Calculated properties

Crystal & Symmetry & System & Method & Formation energy with Fermi level at valence band top (charge 0) [eV] & Formation energy with Fermi level at valence band top (charge -1) [eV] & Formation energy with Fermi level at valence band top (charge -2) [eV] \\
\hline
AsP & C2/m & As vacancy, in the growth that favours it most & r²SCAN+rVV10 with HSE06 band edges & 1.32 & 1.39 & 2.25 \\